Computed values

SrSn(010) with a Ti$_3$AlN(111) overlayer by r²SCAN+rVV10 => work of interfacial separation 1.48 J m⁻², minimum interfacial distance 2.95 Å, ΔΦ (Ti$_3$AlN relative to SrSn) 2.50 eV